{"formula": "Mg5Bi", "sg": "Pmmn", "xc": "r²SCAN", "worst-axis ρ0λ [×10⁻¹⁶ Ω m²]": 17.3}
{"formula": "InP", "case": "Zr(i) diffusion, +4 charge state", "xc": "HSE06", "migration barrier for 3D percolation [eV]": 2.50}